DFT results

TaVCSe2 (P3m1)
functional: r²SCAN+rVV10
unit cell volume (Z = 1): 80.75 Å³

Zr2AuGa2 (P4/mbm)
functional: r2SCAN meta-GGA
unit cell volume: 183.9 Å³
number of atoms in the cell: 10
volume per atom: 18.39 Å³

MoI3 (C2/m)
functional: rVV10
unit cell volume: 550.1 Å³
number of atoms in the cell: 16

CO2 (P42/mnm)
functional: PET-OMat-S+D3(BJ) (machine-learned potential)
unit cell volume: 91.64 Å³
number of atoms in the cell: 6

Ti2WRu (Fm-3m)
functional: HSE06 hybrid DFT
unit cell volume: 238.6 Å³
number of formula units Z: 4

ZnNbF6 (P312)
functional: r2SCAN meta-GGA
unit cell volume (8 atoms): 102.1 Å³

RbNbOBr4 (C2)
functional: r²SCAN+rVV10
unit cell volume: 394.4 Å³
number of formula units Z: 2

ordered Sn0.125Ge0.875 (Amm2)
functional: GFN1-xTB (tight binding)
unit cell volume (16 atoms): 422.3 Å³